RPA@r2SCAN gives fluorite-type SnO2 in Fm-3m an energy relative to the Pbcn phase of 270.5 meV atom⁻¹.